Simulation summary

Q: What does r2SCAN give for La₂RhZn₁₆ (#160)?
A: The maximum ρλ over the transport axes is 21.5 ×10⁻¹⁶ Ω m².